Compound, Space group, Method, Energy above the convex hull [meV per atom], Cohesion energy [eV/atom], DOS(EF) [per eV per atom], γ_band [mJ/(mol K²)], Density [g cm⁻³], ΔHf (incl. SOC) [eV/atom]
cerium nickel platinum silicide Ce2Ni3PtSi4, P-4m2, r2SCAN, 2, 5.53, 0.69, 16.4, 8.05, -0.912